First-principles data

According to GGA-PBE, HoTaOs2 (No. 225) has a calculated density of 17.20 g/cm3 and a density of states at the Fermi level of 0.13 per eV per atom.